Simulation summary

Cu5Al (space group Cmmm) / r²SCAN / wavelength at the reflectance minimum: 460 nm / reflectivity at the dip: 39 %
AuAl (space group P4/nmm) / GAM (remark: doubtful: it relaxed to a cell whose proportions differ from the given one's by over 8%) / electronic density of states near the Fermi level (within about 0.4 eV): 0.246 states/eV per atom
InSbS3 (space group Cmc21) / r2SCAN+D3(BJ) / lowest ω_opt(Γ) (< 0 if imaginary): 29.66 cm^-1
hafnium titanate (HfTiO4) (space group Cmmm), (010) slab, top layer O, then HfTiO2 / r²SCAN / surface formation energy: 0.99 J m⁻²
Pd2CuGa (space group P4/mmm) / r²SCAN / average interband ε₂ between 800 and 2500 nm: 52
Ti2VSb (space group Ama2) / r²SCAN / magnetic moment per atom: 0.00 μB/atom
Cs4AgI3 (space group Cmmm) / r²SCAN / lowest ω_opt(Γ) (< 0 if imaginary): 18.51 cm^-1 / direction-averaged optical dielectric constant: 2.977 / long-wavelength refractive index n_∞ averaged over polarisation directions: 1.726
K4Np3VTe8 (space group R-3m) / r2SCAN+rVV10 / N(E_F) with SOC: 0.33 per eV per atom